Compound	Space group	Theory	Result
Pt6SiGe3	C2/m, no. 12	PET-OMat-S (machine-learned potential)	unit cell volume 324.1 Å³; number of formula units Z 2
Na2NiIrO4	P2/m, no. 10	r²SCAN+U	unit cell volume (8 atoms) 85.60 Å³; volume per atom 10.70 Å³
BSi2As	I-42d, no. 122	SOGGA	unit cell volume 256.2 Å³; number of atoms in the cell 16
SnSi3O8	P2/m	PBE	unit cell volume 109.1 Å³; number of formula units Z 1
Ba4BiSb	I4mm	PET-OMat-S (machine-learned potential)	unit cell volume 545.0 Å³; number of formula units Z 2
SnFe3Ge2	P6/mmm	HISS	unit cell volume 100.4 Å³; number of formula units Z 1
MgGaSiAs3	P222_1, no. 17	r²SCAN+rVV10	unit cell volume (24 atoms) 550.8 Å³
Ni3Pd2	R-3m, no. 166	r²SCAN	unit cell volume (hexagonal axes, Z = 3) 189.5 Å³